First-principles data

Within r2SCAN, LaGaO [Cmcm, orthorhombic] is found to have an elastic shear modulus of 37 GPa and an E-modulus of 92 GPa. Sr3CaCu4O8 [Pmmm] was studied in r2SCAN, where its elastic shear modulus equals 73.5 GPa, its E-modulus equals 185 GPa, its Poisson's ratio ν equals 0.26, its density equals 5.56 g/cm³, its modulus of hydrostatic compression equals 120 GPa and its universal anisotropy index A^U equals 0.83. Within r²SCAN+rVV10, BaSr3Bi2O [I4mm] is found to have an elastic shear modulus of 25.5 GPa, an E-modulus of 62.6 GPa, a Poisson's ratio ν of 0.23, a density of 6.07 g/cm³, a modulus of hydrostatic compression of 37.7 GPa and a universal anisotropy index A^U of 0.35. Within r²SCAN+rVV10, NbI₃ [C2/m, monoclinic] is found to have an elastic shear modulus of 10.0 GPa, an E-modulus of 24.2 GPa, a Poisson's ratio ν of 0.21, a density of 5.41 g/cm³, a modulus of hydrostatic compression of 13.4 GPa and a universal anisotropy index A^U of 0.29. Within r²SCAN+rVV10, C4H6ClLiN2 [Pca21] is found to have an elastic shear modulus of 4.0 GPa, an E-modulus of 10.3 GPa, a Poisson's ratio ν of 0.30, a density of 1.22 g/cm³, a modulus of hydrostatic compression of 7.6 GPa and a universal anisotropy index A^U of 1.7. Co2GaAl [Fm-3m] was studied in r2SCAN, where its elastic shear modulus equals 118 GPa and its E-modulus equals 290 GPa. Within r2SCAN, MgPtIn₂ [Cmcm, orthorhombic] is found to have an elastic shear modulus of 22.5 GPa, an E-modulus of 62.3 GPa, a Poisson's ratio ν of 0.38, a density of 9.00 g/cm³, a modulus of hydrostatic compression of 87.3 GPa and a universal anisotropy index A^U of 2.8. Within r2SCAN, CaSnRuO₆ [P-31c, trigonal] is found to have an elastic shear modulus of 47.1 GPa, an E-modulus of 123 GPa, a Poisson's ratio ν of 0.31, a density of 5.01 g/cm³, a modulus of hydrostatic compression of 91.1 GPa and a universal anisotropy index A^U of 0.98. Tl₅Sn₃Br₁₂ [P-62m, hexagonal] was studied in r²SCAN+rVV10, where its elastic shear modulus equals 5.9 GPa, its E-modulus equals 16.1 GPa, its Poisson's ratio ν equals 0.36, its density equals 5.72 g/cm³, its modulus of hydrostatic compression equals 19.8 GPa and its universal anisotropy index A^U equals 0.02. Within r2SCAN, La₂OTe₂ [P2₁/c, monoclinic] is found to have an elastic shear modulus of 17 GPa and an E-modulus of 46 GPa. Within r²SCAN+rVV10, Rb₄ThSe₈ [I-4, tetragonal] is found to have an elastic shear modulus of 5 GPa and an E-modulus of 13 GPa. Within r2SCAN, Y₂Al [Pnma, orthorhombic] is found to have an elastic shear modulus of 30.7 GPa, an E-modulus of 78.1 GPa, a Poisson's ratio ν of 0.27, a density of 4.24 g/cm³, a modulus of hydrostatic compression of 56.3 GPa and a universal anisotropy index A^U of 0.55. When Y2Al (Pnma) is measured, the density is 4.344 g/cm³ (X-ray density). Within r2SCAN, Sc₄NiPt₅ [C2/m, monoclinic] is found to have an elastic shear modulus of 45.0 GPa, an E-modulus of 123 GPa, a Poisson's ratio ν of 0.36, a density of 11.7 g/cm³, a modulus of hydrostatic compression of 145 GPa and a universal anisotropy index A^U of 0.73. CaAl2SiO6 [C2/c] was studied in r2SCAN, where its elastic shear modulus equals 33.0 GPa, its E-modulus equals 83.8 GPa, its Poisson's ratio ν equals 0.27, its density equals 2.68 g/cm³, its modulus of hydrostatic compression equals 55.1 GPa and its universal anisotropy index A^U equals 3.2. Experiment gives it a density of 3.435 g/cm³ (diopside type, 298 K, X-ray). Within r²SCAN+U, monoclinic BiMnO₃ [C2/c, monoclinic] is found to have an elastic shear modulus of 58.5 GPa, an E-modulus of 148 GPa, a Poisson's ratio ν of 0.27, a density of 8.30 g/cm³, a modulus of hydrostatic compression of 102 GPa and a universal anisotropy index A^U of 0.44. In the lab, BiMnO3 (perovskite) shows a density of 8.43 g/cm³ (from unit-cell volume). CrB₆H₁₆ [P-1, triclinic] was studied in r²SCAN+rVV10, where its elastic shear modulus equals 5.2 GPa, its E-modulus equals 13.6 GPa, its Poisson's ratio ν equals 0.30, its density equals 1.19 g/cm³, its modulus of hydrostatic compression equals 11.2 GPa and its universal anisotropy index A^U equals 4.5.